Measurements on ZnSe (F-43m) find a band gap of 2.7 eV (zincblende, 298 K). zinc-blende ZnSe (F-43m) was studied in HSEsol, where its theoretical bandgap energy equals 2.28 eV.

tetragonal AuSiP2 (P-4m2) was studied in r²SCAN-L, where its ΔEf equals -0.07 eV per atom.

monoclinic K4P2S6 (P2_1/c) was studied in r²SCAN+rVV10, where its distance to the convex hull equals 0.0 meV/atom, its E_coh equals 3.56 eV per atom and its crystallographic density Dx equals 2.11 g/cm3.

monoclinic Pb2(SeO4)F2 (C2/c) was studied in r2SCAN meta-GGA, where its F_vib including zero-point energy at 50 K equals 52 meV/atom, its F_vib including zero-point energy at 100 K equals 47 meV/atom, its F_vib including zero-point energy at 200 K equals 29 meV/atom, its F_vib including zero-point energy at 298 K equals 2 meV/atom, its F_vib including zero-point energy at 600 K equals -119 meV/atom and its F_vib including zero-point energy at 1000 K equals -335 meV/atom.